When LaCN2Cl [P21/m] is calculated with optPBE-vdW, the cell volume V is 163.1 Å³ and the number of formula units Z is 2.
We ran r2SCAN+rVV10 on Tb5Te7 [#12] and found that its cell volume is 768.5 Å³ and its number of formula units Z is 2.